{"formula": "Lu₃Zr₃Ni₂", "sg": "No. 38", "xc": "r2SCAN meta-GGA", "magnetic moment per formula unit [μB]": 1.47}
{"formula": "MnFeZn₄", "sg": "No. 71", "xc": "HSE06 hybrid DFT", "remark": "another spin order may be lower", "magnetic moment per formula unit [μB]": 6.68}
{"formula": "CaMg₂F₆", "sg": "No. 162", "xc": "r2SCAN meta-GGA", "magnetic moment per formula unit [μB]": 0.00}
{"formula": "AcCuSe₂", "sg": "No. 14", "xc": "r2SCAN meta-GGA", "magnetic moment per formula unit [μB]": 0.00}
{"formula": "Na3Gd3ZnSb4", "sg": "Cmc21", "xc": "PBE+U", "remark": "another spin order may be lower", "magnetic moment per formula unit [μB]": 7.35}
{"formula": "Co₈Si", "sg": "No. 139", "xc": "AM05", "magnetic moment per formula unit [μB]": 11.15}
{"formula": "Ru₆CoAg", "sg": "No. 200", "xc": "r2SCAN meta-GGA", "remark": "doubtful; another spin order may be lower", "magnetic moment per formula unit [μB]": 2.66}
{"formula": "Na₂ZrSe₃", "sg": "No. 12", "xc": "r2SCAN meta-GGA", "magnetic moment per formula unit [μB]": 0.00}